## AlB2-type YB2 (P6/mmm)
r²SCAN results
lowest optical phonon at the zone centre (negative if imaginary): 351.3 cm⁻¹
resistivity from phonons at 300 K (in the basal plane): 14.19 μΩ cm
resistivity from phonons at 300 K (along c): 15.67 μΩ cm
electron-phonon coupling constant λ: 0.414
electrons' mean free path at 300 K: 9.720 nm
measured: resistivity = 39 μΩ cm (single crystal, in the basal plane, 293 K), resistivity = 39 μΩ cm (298 K)

## PdPtAs (P-62m)
r²SCAN results
density: 13.00 g/cm³
cohesive energy: 4.48 eV/atom
states at Fermi level: 0.557 per eV per atom

## greenockite (cadmium sulfide), (11-20)-oriented surface, 8.3 Å thick film
revPBE+D3 results
remark: doubtful: it includes the strain energy of another functional's geometry
surface energy: 0.55 J/m2

## AlSb–50% GaSb solid solution with 10^17.6 cm⁻³ Zn doping, grown at 500 °C (anion share 0.27)
HSE (33% exact exchange) defect energies with PBEsol corrections in mass action results
log10 of the holes per cm³: 17.53

## Rb₃WO₄F (Imma)
r²SCAN results
volume: 22.6 Å³/atom

## Rh4GeP (P4/mmm)
r²SCAN results
volume: 14.7 Å³/atom

## antifluorite lithium telluride (Fm-3m), +1.2% [111] uniaxial strain
GLLB-SC results
hole mass (harmonic mean over directions): 0.529 m_e

## CsAlS2 (C2/c), P on S's site
r2SCAN, against HSE06's band edges results
defect's donor level, below the conduction-band bottom: 3.64 eV
dopant's acceptor level above the valence-band top: 2.00 eV
defect's deepest level, from the nearer band edge: 2.00 eV

## Cs₂BaVI₆ (P2₁/c)
GGA-PBE results
density: 4.28 g/cm³
energy above competing phases: 52 meV/atom
cohesive energy: 2.94 eV/atom

## zirconium vanadate (P6₃/mmc)
r2SCAN+U results
density: 2.55 g/cm³
energy above competing phases: -38 meV/atom
measured: ZrV2O7 (cubic, Pa-3): density = 3.0223 g/cm³ (ceramic, 300 K, XRD Rietveld refinement)

## TiNbAlC (P-6m2)
GGA-PBEsol results
density of states within about 0.2 eV of the Fermi level: 0.348 states/eV per atom
shear modulus (Hill average): 120.6 GPa
Young's modulus (Hill average): 292.4 GPa
elastic constant C11: 332.1 GPa
elastic constant C12: 94.28 GPa
elastic constant C13: 95.60 GPa

## sodium bismuthate (Pm-3m)
r²SCAN results
formation energy: -1.10 eV/atom

## laurionite (lead hydroxychloride)
r²SCAN results
density: 6.12 g/cm³
energy above competing phases: -28 meV/atom
cohesive energy: 3.61 eV/atom
measured: density = 6.241 g/cm³ (laurionite)

## LiU(BO₃)₂ (R-3)
r²SCAN results
formation energy: -2.85 eV/atom

## yttrium nickel borocarbide (I4/mmm), (100)-oriented surface, 5.3 Å thick film
LDA results
surface energy: 2.67 J/m2

## delafossite AgTaN2 (R-3m)
HSE06 results
calculated least direct gap: 2.08 eV

## gallium selenide, two-dimensional structure, double layer, 180° relative rotation, Se facing a hollow of the other layer
HSE06 results
ionization potential: 5.92 eV

## ZnTe grown at 700 °C (anion share 0.5) with As at a doping level of 10^17.1 cm⁻³
VASP (PBEsol with hybrid band edges) results
remark: in holes, at the solubility limit
log10 of the doping limit per cm³: 18.28

## SnSi (F-43m)
r2SCAN+rVV10 with independent particles and G0W0's gap results
electronic permittivity by independent particles: 13.55
spread of the onset of absorption between polarisations: 0.00 eV
limiting solar efficiency of a film 500 nm thick: 22.7 %
absorption coefficient at 1064 nm: 0.00 per μm

## PtZnGe (P4₂/mmc)
GGA-PBEsol results
density: 10.77 g/cm³
states at Fermi level: 0.37 per eV per atom

## AcTe₂F (Amm2)
r2SCAN+rVV10 results
least plasma energy over polarisations: 0.12 eV
share of sunlight that a flat surface absorbs: 45 %
plasmonic quality −ε1/ε2 at 633 nm: 1.55
reflectance at 633 nm: 63 %

## MgCuGa (Pnma)
r²SCAN results
bulk modulus: 82 GPa

## Mn₂FeCl₆ (P4₂/mnm)
r2SCAN+U results
density: 3.11 g/cm³
energy above competing phases: 20 meV/atom

## Li₂Zn₃O₄ (P-4m2)
r²SCAN results
density: 4.80 g/cm³
energy above competing phases: 27 meV/atom
cohesive energy: 3.84 eV/atom